monoclinic La3SmNi4 (Pm, monoclinic); r2SCAN meta-GGA; ΔEf -0.27 eV per atom
monoclinic BaCdP (C2/m, monoclinic); r²SCAN+rVV10; ΔEf -0.88 eV per atom
rhombohedral Ga2Al3P2Sb3 (R3m, rhombohedral); r2SCAN meta-GGA; ΔEf -0.34 eV per atom
monoclinic GeMoO2 (P2/c, monoclinic); r²SCAN+U; ΔEf -1.35 eV per atom
hexagonal Hf4AuC2Sb (P-6m2, hexagonal); r2SCAN meta-GGA; ΔEf -0.80 eV per atom
rhombohedral Gd15YCu16O48 (R3, rhombohedral); HSE06 hybrid DFT; ΔEf -1.94 eV per atom
monoclinic EuAsO3 (P21/m, monoclinic); r2SCAN meta-GGA; ΔEf -2.29 eV per atom
orthorhombic SrAu10Zn2 (Fmmm, orthorhombic); r2SCAN meta-GGA; ΔEf -0.29 eV per atom
tetragonal Ir4CuAl3 (P4/mmm, tetragonal); MACE-MPA-0 (machine-learned potential); ΔEf -0.68 eV per atom
orthorhombic Sc6InAl5 (Immm, orthorhombic); r2SCAN meta-GGA; ΔEf -0.47 eV per atom
hexagonal Ba3MgPt2O9 (P63/mmc, hexagonal); r2SCAN meta-GGA; ΔEf -1.99 eV per atom
rhombohedral Rb2Y3BO4N2 (R-3m, rhombohedral); r2SCAN meta-GGA; ΔEf -2.49 eV per atom
Cs2CaH4 (I4/mmm); DFT (PBEsol); ΔEf -0.38 eV per atom
triclinic InSe3 (P1, triclinic); r²SCAN+rVV10; ΔEf -0.36 eV per atom
monoclinic Ru3O4 (P2/m, monoclinic); r2SCAN meta-GGA; ΔEf -0.95 eV per atom
cubic In3Li (Pm-3m, cubic); r2SCAN meta-GGA; ΔEf -0.19 eV per atom